| Compound | Symmetry | Functional | Result |
|---|---|---|---|
| Ag2 Be1 Si1 Te4 | I-42m, no. 121 | PBEsol | cell volume 437.9 Å³; number of atoms in the cell 16 |
| Al3 Cu3 Pt2 | P-62m, no. 189 | revTPSS | cell volume (8 atoms) 110.8 Å³; volume per atom 13.85 Å³ |
| C2 Sn1 Ti4 | R-3m, no. 166 | r2SCAN | cell volume (hexagonal axes, 21 atoms) 299.5 Å³ |
| Al1 Co1 | R-3m, no. 166 | PBE | cell volume (hexagonal axes, Z = 3) 74.17 Å³ |
| Al1 O1 Zr6 | R-3, no. 148 | PBEsol | cell volume (hexagonal axes, 24 atoms) 459.9 Å³; volume per atom 19.16 Å³ |
| H2 Hf1 Se1 | R3m, no. 160 | r2SCAN | cell volume (hexagonal axes) 142.6 Å³; number of formula units Z 3; volume per atom 11.89 Å³ |
| C16H4AgCl4N8 | I4_1/a, no. 88 | r²SCAN+rVV10 | cell volume (132 atoms) 1794 Å³ |
| Ge2 Se1 Sn1 Te2 | Cm, no. 8 | HSE06 | cell volume (12 atoms) 333.6 Å³ |